First-principles data

With r2SCAN+rVV10, we obtain for the Pt$_2$Si(101) (I4/mmm)/Hf$_2$Si(211) (I4/mcm) interface a work of interfacial separation of 3.46 J m-2, a shortest interfacial contact distance of 2.24 Å and a ΔΦ (film relative to the substrate) of 0.93 eV.
With r2SCAN+rVV10, we obtain for Fd-3m ZnGa2O4(111) on P3121 BaZnO2(0001) a work of interfacial separation of 2.65 J m-2, a shortest interfacial contact distance of 1.78 Å and an interface dipole of -0.12 eV.
Calculations on Pb(001) on TiC(001) (rock salt structure) with r2SCAN+rVV10 yield a work of separation (WoS) of 0.960 J m-2, a work of adhesion (lesser of the work of separation and twice the metal surface energy) of 0.933 J m-2, a Young–Dupré contact angle of 0 deg and an equilibrium interface separation d$_{eq}$ of 2.44 Å.
Calculations on P213 PtAl(100) on R-3 MgTiO3(10-14) with r2SCAN+rVV10 (remark: this method failed a lab check: work of separation) yield a work of interfacial separation of 1.02 J m-2.
With r2SCAN+rVV10, we obtain for Ga$_2$O$_3$(010) (β-gallia type) with a Rh(001) overlayer (remark: this method failed a lab check: a work of adhesion's change between two substrates) a work of separation (WoS) of 2.51 J m-2, a work of adhesion (lesser of the work of separation and twice the metal surface energy) of 2.51 J m-2 and a Young–Dupré contact angle of 101 deg.
Calculations on the Cu(111) (Fm-3m)/SrPd$_5$(0001) (P6/mmm) interface with r2SCAN+rVV10 yield a work of interfacial separation of 3.37 J m-2, a shortest interfacial contact distance of 2.42 Å and a ΔΦ (film relative to the substrate) of -0.274 eV.
With r2SCAN+rVV10, we obtain for the HfMo$_2$(111) (Fd-3m)/BeO(0001)A (P6$_3$mc) interface (remark: this method failed a lab check: work of separation) a work of interfacial separation of 3.10 J m-2.
Calculations on the Au(111) (Fm-3m)/Lu(0001) (P6$_3$/mmc) interface with r2SCAN+rVV10 yield a work of interfacial separation of 3.90 J m-2, a shortest interfacial contact distance of 2.70 Å and a ΔΦ (film relative to the substrate) of 1.65 eV.